Simulation summary

DFT (r2SCAN) predicts that BaPd2As2 in P2_1/m, no. 11 has a distance between the nearest palladium and arsenic atoms of 2.55 Å and a distance between the nearest barium and palladium atoms of 3.33 Å. DFT (r2SCAN) gives ordered Ta2.2Nb0.8B4 in Immm, no. 71 a minimum B–B interatomic distance of 1.79 Å, a distance between the nearest tantalum and boron atoms of 2.36 Å and a distance between the nearest niobium and boron atoms of 2.45 Å. r2SCAN+rVV10 gives Ti4CTe5 in C2/m, no. 12 a distance between the nearest titanium and carbon atoms of 2.11 Å and a distance between the nearest titanium and tellurium atoms of 2.70 Å. DFT (r2SCAN) predicts that Na3Sn2ClF6 in R-3c, no. 167 has a distance between the nearest tin and fluorine atoms of 2.08 Å, a distance between the nearest sodium and fluorine atoms of 2.27 Å and a distance between the nearest sodium and chlorine atoms of 2.82 Å. DFT (r2SCAN) gives YCu3P2 in C2/m, no. 12 a distance between the nearest copper and phosphorus atoms of 2.24 Å and a distance between the nearest yttrium and phosphorus atoms of 2.81 Å. r2SCAN+U gives P2-NaCoO2 in P63/mmc a distance between the nearest cobalt and oxygen atoms of 1.93 Å and a distance between the nearest sodium and oxygen atoms of 2.32 Å. DFT (r2SCAN) gives ScPdSi in P-62m, no. 189 a distance between the nearest palladium and silicon atoms of 2.52 Å and a distance between the nearest scandium and silicon atoms of 2.78 Å. r2SCAN+rVV10 gives C13H12F3IN2 in P-1 a distance between the nearest carbon and hydrogen atoms of 1.08 Å, a distance between the nearest carbon and fluorine atoms of 1.33 Å, a distance between the nearest carbon and nitrogen atoms of 1.34 Å, a minimum C–C interatomic distance of 1.38 Å and a distance between the nearest carbon and iodine atoms of 2.12 Å. DFT (r2SCAN) gives Y2ScMg6 in P6/mmm a minimum Mg–Mg interatomic distance of 2.93 Å, a minimum Sc–Sc interatomic distance of 3.28 Å and a minimum Y–Y interatomic distance of 3.28 Å. DFT (r2SCAN) predicts that FrZnH3 in P2_1/c, no. 14 has a distance between the nearest zinc and hydrogen atoms of 1.60 Å and a distance between the nearest francium and hydrogen atoms of 3.18 Å. DFT (r2SCAN) predicts that Ag3AsSe3 in C2/c, no. 15 has a distance between the nearest arsenic and selenium atoms of 2.41 Å and a distance between the nearest silver and selenium atoms of 2.58 Å. r2SCAN+rVV10 gives Sn2GeTe3 in Immm a distance between the nearest germanium and tellurium atoms of 3.01 Å and a distance between the nearest tin and tellurium atoms of 3.11 Å. r2SCAN+rVV10 predicts that PuHfCl6 in C2/m, no. 12 has a distance between the nearest hafnium and chlorine atoms of 2.46 Å and a distance between the nearest plutonium and chlorine atoms of 2.79 Å. r2SCAN+U gives Ba2FeZrO6 in Fm-3m a distance between the nearest iron and oxygen atoms of 1.98 Å, a distance between the nearest zirconium and oxygen atoms of 2.09 Å and a distance between the nearest barium and oxygen atoms of 2.88 Å. DFT (r2SCAN) gives PaCo5P2 in Immm a distance between the nearest cobalt and phosphorus atoms of 2.11 Å and a distance between the nearest protactinium and phosphorus atoms of 2.90 Å. DFT (r2SCAN) gives PdSnF6 in R-3, no. 148 a distance between the nearest tin and fluorine atoms of 1.98 Å and a distance between the nearest palladium and fluorine atoms of 2.17 Å. DFT (r2SCAN) gives TaNb2B4 in Immm, no. 71 a minimum B–B interatomic distance of 1.80 Å, a distance between the nearest niobium and boron atoms of 2.37 Å and a distance between the nearest tantalum and boron atoms of 2.45 Å. DFT (r2SCAN) predicts that ZrPdIn5 in P4/mmm, no. 123 has a distance between the nearest palladium and indium atoms of 2.77 Å, a minimum In–In interatomic distance of 3.01 Å and a distance between the nearest zirconium and indium atoms of 3.12 Å. DFT (r2SCAN) gives Y3PdPt2In2Sn in Amm2 a distance between the nearest palladium and tin atoms of 2.73 Å, a distance between the nearest palladium and indium atoms of 2.77 Å, a distance between the nearest platinum and tin atoms of 2.87 Å and a distance between the nearest yttrium and platinum atoms of 2.99 Å. DFT (r2SCAN) predicts that phenakite-type Li2BeF4 has a distance between the nearest beryllium and fluorine atoms of 1.55 Å and a distance between the nearest lithium and fluorine atoms of 1.84 Å. DFT (r2SCAN) gives SrMnN2 in P2_1/c, no. 14 a distance between the nearest manganese and nitrogen atoms of 1.78 Å and a distance between the nearest strontium and nitrogen atoms of 2.57 Å. DFT (r2SCAN) predicts that MnNi6Zn3 in P21/m has a distance between the nearest nickel and zinc atoms of 2.44 Å, a minimum Ni–Ni interatomic distance of 2.46 Å and a distance between the nearest manganese and nickel atoms of 2.47 Å. DFT (r2SCAN) predicts that U6Co in I4/mcm, no. 140 has a minimum U–U interatomic distance of 2.56 Å and a minimum Co–Co interatomic distance of 2.59 Å. DFT (r2SCAN) predicts that BaSnGe in P3m1, no. 156 has a distance between the nearest tin and germanium atoms of 2.79 Å and a distance between the nearest barium and germanium atoms of 3.28 Å. r2SCAN+rVV10 gives Na3BiNp2Se6 in C2/m, no. 12 a distance between the nearest bismuth and selenium atoms of 2.94 Å, a distance between the nearest neptunium and selenium atoms of 2.94 Å and a distance between the nearest sodium and selenium atoms of 3.00 Å. DFT (r2SCAN) predicts that Hf2Ru5GeB2 in P4/mbm, no. 127 has a distance between the nearest ruthenium and boron atoms of 2.20 Å, a distance between the nearest ruthenium and germanium atoms of 2.59 Å and a distance between the nearest hafnium and boron atoms of 2.64 Å. DFT (r2SCAN) gives Ca2CuAg in P4/mmm, no. 123 a distance between the nearest calcium and copper atoms of 3.08 Å and a distance between the nearest calcium and silver atoms of 3.18 Å. DFT (r2SCAN) predicts that BaSrGaGe in Amm2, no. 38 has a distance between the nearest gallium and germanium atoms of 2.65 Å, a distance between the nearest strontium and gallium atoms of 3.35 Å and a distance between the nearest barium and germanium atoms of 3.41 Å. DFT (r2SCAN) gives Li2ZnPdF8 in Cmmm, no. 65 a distance between the nearest zinc and fluorine atoms of 1.89 Å, a distance between the nearest palladium and fluorine atoms of 1.91 Å and a distance between the nearest lithium and fluorine atoms of 1.94 Å. DFT (r2SCAN) predicts that WPd6Cu in P4/mmm has a minimum Pd–Pd interatomic distance of 2.71 Å, a distance between the nearest tungsten and palladium atoms of 2.71 Å and a distance between the nearest palladium and copper atoms of 2.75 Å. r2SCAN+U predicts that Sm2CoScO6 in P2_1/c, no. 14 has a distance between the nearest cobalt and oxygen atoms of 1.93 Å, a distance between the nearest scandium and oxygen atoms of 2.07 Å and a distance between the nearest samarium and oxygen atoms of 2.32 Å. DFT (r2SCAN) gives TaCo3B2 in Imma, no. 74 a minimum B–B interatomic distance of 2.00 Å, a distance between the nearest cobalt and boron atoms of 2.00 Å and a distance between the nearest tantalum and boron atoms of 2.50 Å.